Computed values

compound, symmetry, theory, result
C12H14CuN4O4, Fdd2, r2SCAN+rVV10, ⟨q_Bader⟩(Cu) 1.17 e; ⟨q_Bader⟩(C) 0.45 e; ⟨q_Bader⟩(O) -1.25 e; ⟨q_Bader⟩(N) -0.84 e; ⟨q_Bader⟩(H) 0.12 e
Sr2Pt4Zn3In, P-4m2, r²SCAN, ⟨q_Bader⟩(Sr) 1.44 e; ⟨q_Bader⟩(Pt) -1.12 e; ⟨q_Bader⟩(Zn) 0.34 e; ⟨q_Bader⟩(In) 0.57 e
SrRuRh2Ga4, R-3m, r²SCAN, ⟨q_Bader⟩(Sr) 1.38 e; ⟨q_Bader⟩(Ru) -0.58 e; ⟨q_Bader⟩(Rh) -0.92 e; ⟨q_Bader⟩(Ga) 0.26 e
CaReN3, C2/c, r²SCAN, ⟨q_Bader⟩(Ca) 1.58 e; ⟨q_Bader⟩(Re) 2.34 e; ⟨q_Bader⟩(N) -1.31 e
Ag2MnSnS4, I-42m, r²SCAN, ⟨q_Bader⟩(Ag) 0.44 e; ⟨q_Bader⟩(Mn) 1.23 e; ⟨q_Bader⟩(Sn) 1.59 e; ⟨q_Bader⟩(S) -0.92 e
Ti5Pd5Pt2, C2/m, r²SCAN, ⟨q_Bader⟩(Ti) 1.30 e; ⟨q_Bader⟩(Pd) -0.85 e; ⟨q_Bader⟩(Pt) -1.11 e
Rb2ThTeO6, Fm-3m, r²SCAN, ⟨q_Bader⟩(Rb) 0.84 e; ⟨q_Bader⟩(Th) 2.78 e; ⟨q_Bader⟩(Te) 3.42 e; ⟨q_Bader⟩(O) -1.31 e
UNH, R-3m, r²SCAN, ⟨q_Bader⟩(U) 2.19 e; ⟨q_Bader⟩(N) -1.57 e; ⟨q_Bader⟩(H) -0.62 e
CaNi4Cu8, I4/mmm, r²SCAN, ⟨q_Bader⟩(Ca) 1.39 e; ⟨q_Bader⟩(Ni) -0.24 e; ⟨q_Bader⟩(Cu) -0.06 e
Cu2MgAlSe4, I-42m, r²SCAN, ⟨q_Bader⟩(Cu) 0.49 e; ⟨q_Bader⟩(Mg) 1.64 e; ⟨q_Bader⟩(Al) 2.21 e; ⟨q_Bader⟩(Se) -1.21 e
CoNiRh, P21/m, r²SCAN, ⟨q_Bader⟩(Co) 0.24 e; ⟨q_Bader⟩(Ni) 0.07 e; ⟨q_Bader⟩(Rh) -0.31 e
C10H6Br2Cl4CuN2, C2/c, r2SCAN+rVV10, ⟨q_Bader⟩(Cu) 1.03 e; ⟨q_Bader⟩(C) 0.24 e; ⟨q_Bader⟩(N) -1.30 e; ⟨q_Bader⟩(H) 0.14 e; ⟨q_Bader⟩(Br) -0.02 e; ⟨q_Bader⟩(Cl) -0.40 e
GaSnBr5, Cc, r2SCAN+rVV10, ⟨q_Bader⟩(Ga) 1.40 e; ⟨q_Bader⟩(Sn) 1.19 e; ⟨q_Bader⟩(Br) -0.52 e
Ti3Pd2Cu2As4, Pm, r²SCAN, ⟨q_Bader⟩(Ti) 1.44 e; ⟨q_Bader⟩(Pd) -0.45 e; ⟨q_Bader⟩(Cu) 0.04 e; ⟨q_Bader⟩(As) -0.87 e
ZnCrSnF6, Cc, r2SCAN+U, ⟨q_Bader⟩(Zn) 1.50 e; ⟨q_Bader⟩(Cr) 1.58 e; ⟨q_Bader⟩(Sn) 1.66 e; ⟨q_Bader⟩(F) -0.79 e
Tl2V8O21, C2/m, r²SCAN, ⟨q_Bader⟩(Tl) 0.89 e; ⟨q_Bader⟩(V) 2.31 e; ⟨q_Bader⟩(O) -0.97 e
Ra2MnGe2O7, P-421m, r2SCAN+U, ⟨q_Bader⟩(Ra) 1.68 e; ⟨q_Bader⟩(Mn) 1.50 e; ⟨q_Bader⟩(Ge) 2.40 e; ⟨q_Bader⟩(O) -1.38 e
Y8Pd2Pt, C2/m, r²SCAN, ⟨q_Bader⟩(Y) 1.15 e; ⟨q_Bader⟩(Pd) -2.93 e; ⟨q_Bader⟩(Pt) -3.35 e
HoOs2, P63/mmc, r²SCAN, ⟨q_Bader⟩(Ho) 1.58 e; ⟨q_Bader⟩(Os) -0.79 e
KNaUF6, P-3, r2SCAN+U, ⟨q_Bader⟩(K) 0.90 e; ⟨q_Bader⟩(Na) 0.91 e; ⟨q_Bader⟩(U) 2.91 e; ⟨q_Bader⟩(F) -0.79 e
LaMn6Ge6, Immm, r²SCAN, ⟨q_Bader⟩(La) 1.37 e; ⟨q_Bader⟩(Mn) 0.45 e; ⟨q_Bader⟩(Ge) -0.68 e
CrRe2Se4, P1, r²SCAN, ⟨q_Bader⟩(Cr) 1.01 e; ⟨q_Bader⟩(Re) 0.63 e; ⟨q_Bader⟩(Se) -0.57 e
LaYCo, Cm, r²SCAN, ⟨q_Bader⟩(La) 0.70 e; ⟨q_Bader⟩(Y) 1.01 e; ⟨q_Bader⟩(Co) -1.71 e
MnFe, P4/mmm, r²SCAN, ⟨q_Bader⟩(Mn) 0.17 e; ⟨q_Bader⟩(Fe) -0.17 e
ScPd2Cu3, C2/c, r²SCAN, ⟨q_Bader⟩(Sc) 1.62 e; ⟨q_Bader⟩(Pd) -0.69 e; ⟨q_Bader⟩(Cu) -0.08 e
BaSrV4N8, P-31m, r²SCAN, ⟨q_Bader⟩(Ba) 1.51 e; ⟨q_Bader⟩(Sr) 1.63 e; ⟨q_Bader⟩(V) 1.97 e; ⟨q_Bader⟩(N) -1.38 e
Ba5SnCl5, C2/m, r2SCAN+rVV10, ⟨q_Bader⟩(Ba) 1.32 e; ⟨q_Bader⟩(Sn) -2.13 e; ⟨q_Bader⟩(Cl) -0.90 e
Rb2Hf6O13, C2/m, r²SCAN, ⟨q_Bader⟩(Rb) 0.87 e; ⟨q_Bader⟩(Hf) 2.68 e; ⟨q_Bader⟩(O) -1.37 e
C8H16N2O6S, C2/c, r2SCAN+rVV10, ⟨q_Bader⟩(C) 0.46 e; ⟨q_Bader⟩(H) 0.38 e; ⟨q_Bader⟩(O) -1.28 e; ⟨q_Bader⟩(N) -1.19 e; ⟨q_Bader⟩(S) 0.31 e
LaTiO2N, I212121, r²SCAN, ⟨q_Bader⟩(La) 2.08 e; ⟨q_Bader⟩(Ti) 2.20 e; ⟨q_Bader⟩(O) -1.35 e; ⟨q_Bader⟩(N) -1.59 e
In6SnCl8, R-3, r2SCAN+rVV10, ⟨q_Bader⟩(In) 0.76 e; ⟨q_Bader⟩(Sn) 1.33 e; ⟨q_Bader⟩(Cl) -0.73 e
Cu2AsPO7, Cm, r2SCAN+U, ⟨q_Bader⟩(Cu) 1.34 e; ⟨q_Bader⟩(As) 2.90 e; ⟨q_Bader⟩(P) 3.89 e; ⟨q_Bader⟩(O) -1.35 e